Simulation summary

- Al1 In1 Mg1 O4 (space group C2/m): r2SCAN+rVV10 mass per unit volume 4.95 g/cm3, decomposition energy ΔE<sub>d</sub> (compound minus competing phases) 29 meV per atom, E<sub>coh</sub> per atom 5.54 eV/atom